Calculated properties

r2SCAN+rVV10 predicts that Ga2Sr3O6 [R-3] has a unit cell volume (hexagonal axes, Z = 9) of 1588 Å³. r2SCAN meta-GGA gives Ti2O3F2 [Cmmm] a unit-cell volume (Z = 2) of 178.1 Å³. SevenNet-l3i5+D3(BJ) (machine-learned potential) predicts that AlGaTe2 [Cm] has a volume of the unit cell (24 atoms) of 735.3 Å³. DFT (PBEsol) predicts that TaMoN2 [P4/mmm] has a volume of the unit cell of 40.87 Å³, a number of atoms in the cell of 4 and a volume per atom of 10.22 Å³.